Compound  Symmetry  System  Theory  Result
ZnSi(OH)6  R3, No. 146  -  r²SCAN+rVV10, harmonic  high-to-low edge ratio of the lowest-lying vibrational band gap at the r2SCAN level (1 if no gap opens) 1.09; r2SCAN-calculated energy of zero-point motion 183.9 meV per atom; lattice vibrational entropy (r2SCAN, T = 298 K) 154 J/(mol K)
NaBTeO5  C2, No. 5  -  r²SCAN, harmonic  high-to-low edge ratio of the lowest-lying vibrational band gap at the r2SCAN level (1 if no gap opens) 1.1; r2SCAN-calculated energy of zero-point motion 87.1 meV per atom; lattice vibrational entropy (r2SCAN, T = 298 K) 120.0 J/(mol K)
CaBeF4  I41/a, No. 88  -  r²SCAN, harmonic  high-to-low edge ratio of the lowest-lying vibrational band gap at the r2SCAN level (1 if no gap opens) 1.03; r2SCAN-calculated energy of zero-point motion 67.3 meV per atom; lattice vibrational entropy (r2SCAN, T = 298 K) 114.0 J/(mol K)
KAuO2  Cmcm, No. 63  -  r²SCAN+rVV10, harmonic  high-to-low edge ratio of the lowest-lying vibrational band gap at the r2SCAN level (1 if no gap opens) 1.59; r2SCAN-calculated energy of zero-point motion 54.4 meV per atom; lattice vibrational entropy (r2SCAN, T = 298 K) 107.6 J/(mol K)
SrAgP  P63/mmc, No. 194  element: Sr  r²SCAN, harmonic  high-to-low edge ratio of the lowest-lying vibrational band gap at the r2SCAN level (1 if no gap opens) 1.07; r2SCAN-calculated energy of zero-point motion 26.4 meV per atom; lattice vibrational entropy (r2SCAN, T = 298 K) 114.6 J/(mol K); harmonic heat capacity CV at 298 K (r2SCAN) 71.4 J/(mol K); average vibrational frequency of Sr (r2SCAN) 110 cm^-1; RMS displacement of Sr along one axis at 298 K (r2SCAN) 0.097 angstrom
TlLaS2  R-3m, No. 166  element: Tl  r²SCAN+rVV10, harmonic  high-to-low edge ratio of the lowest-lying vibrational band gap at the r2SCAN level (1 if no gap opens) 1.12; r2SCAN-calculated energy of zero-point motion 24.7 meV per atom; lattice vibrational entropy (r2SCAN, T = 298 K) 168.4 J/(mol K); harmonic heat capacity CV at 298 K (r2SCAN) 95.6 J/(mol K); average vibrational frequency of Tl (r2SCAN) 42 cm^-1; r2SCAN+vdW rms vibrational amplitude of Tl per Cartesian direction at 298 K 0.156 angstrom
LiNpO4  R-3m, No. 166  element: Li  r²SCAN, harmonic  high-to-low edge ratio of the lowest-lying vibrational band gap at the r2SCAN level (1 if no gap opens) 1.22; r2SCAN-calculated energy of zero-point motion 62.1 meV per atom; lattice vibrational entropy (r2SCAN, T = 298 K) 135.0 J/(mol K); harmonic heat capacity CV at 298 K (r2SCAN) 117.6 J/(mol K); average vibrational frequency of Li (r2SCAN) 187 cm^-1; RMS displacement of Li along one axis at 298 K (r2SCAN) 0.244 angstrom
HoVO3  Pnma, No. 62  element: O  r²SCAN, harmonic  high-to-low edge ratio of the lowest-lying vibrational band gap at the r2SCAN level (1 if no gap opens) 1; r2SCAN-calculated energy of zero-point motion 64.8 meV per atom; lattice vibrational entropy (r2SCAN, T = 298 K) 95.5 J/(mol K); average O-projected phonon frequency (r2SCAN) 434 cm^-1; mean force constant of O (r2SCAN) 193 N/m; RMS displacement of O along one axis at 0 K (r2SCAN) 0.053 angstrom
KCdAs  P63/mmc  element: K  r²SCAN, harmonic  high-to-low edge ratio of the lowest-lying vibrational band gap at the r2SCAN level (1 if no gap opens) 1.26; r2SCAN-calculated energy of zero-point motion 20.6 meV per atom; lattice vibrational entropy (r2SCAN, T = 298 K) 132.6 J/(mol K); average vibrational frequency of K (r2SCAN) 103 cm^-1; mean force constant of K (r2SCAN) 26 N/m; RMS displacement of K along one axis at 0 K (r2SCAN) 0.0669 angstrom
Ba2PdTe  R-3m  -  r²SCAN+rVV10, harmonic  high-to-low edge ratio of the lowest-lying vibrational band gap at the r2SCAN level (1 if no gap opens) 1; r2SCAN-calculated energy of zero-point motion 13.8 meV per atom; lattice vibrational entropy (r2SCAN, T = 298 K) 209.6 J/(mol K)
Li2BeSiO4  I-4, No. 82  -  r²SCAN, harmonic  high-to-low edge ratio of the lowest-lying vibrational band gap at the r2SCAN level (1 if no gap opens) 1.08; r2SCAN-calculated energy of zero-point motion 98.1 meV per atom; lattice vibrational entropy (r2SCAN, T = 298 K) 86.4 J/(mol K)
Ga2Al4O9  P-3c1  -  r²SCAN, harmonic  high-to-low edge ratio of the lowest-lying vibrational band gap at the r2SCAN level (1 if no gap opens) 1; r2SCAN-calculated energy of zero-point motion 85.9 meV per atom; lattice vibrational entropy (r2SCAN, T = 298 K) 183 J/(mol K)
HfPtSn  F-43m  -  r²SCAN, harmonic  high-to-low edge ratio of the lowest-lying vibrational band gap at the r2SCAN level (1 if no gap opens) 1.08; r2SCAN-calculated energy of zero-point motion 25.4 meV per atom; lattice vibrational entropy (r2SCAN, T = 298 K) 111.6 J/(mol K)
NaLiMoO4  P4122, No. 91  element: Li  r²SCAN, harmonic  high-to-low edge ratio of the lowest-lying vibrational band gap at the r2SCAN level (1 if no gap opens) 1.74; r2SCAN-calculated energy of zero-point motion 67.0 meV per atom; lattice vibrational entropy (r2SCAN, T = 298 K) 145.6 J/(mol K); average vibrational frequency of Li (r2SCAN) 263 cm^-1; mean force constant of Li (r2SCAN) 32 N/m; RMS displacement of Li along one axis at 0 K (r2SCAN) 0.1028 angstrom
ZrCu2Be3  P6/mmm, No. 191  -  r²SCAN, harmonic  high-to-low edge ratio of the lowest-lying vibrational band gap at the r2SCAN level (1 if no gap opens) 1.04; r2SCAN-calculated energy of zero-point motion 57.8 meV per atom; lattice vibrational entropy (r2SCAN, T = 298 K) 125.4 J/(mol K)
LaAcAl2O6  P4/mmm, No. 123  at: M  r²SCAN, harmonic  high-to-low edge ratio of the lowest-lying vibrational band gap at the r2SCAN level (1 if no gap opens) 1; r2SCAN-calculated energy of zero-point motion 68.1 meV per atom; lattice vibrational entropy (r2SCAN, T = 298 K) 186 J/(mol K); ω_min(M) (r²SCAN, negative if imaginary) 58 cm^-1